KYCu2O4 (space group P4/mmm) (at 600 K) was studied in DFT-r2SCAN, where its median MFP of heat-carrying phonons equals 7.9 nm, its median group velocity of heat-carrying phonons equals 3.6 km/s and its thermal-conductivity-weighted median phonon lifetime equals 2.5 ps. A chemically disordered alloy of BaSn0.524Ti0.476O3 (space group Pm-3m, #221) was studied in DFT-r2SCAN, where its cell volume per atom equals 14 A^3/atom.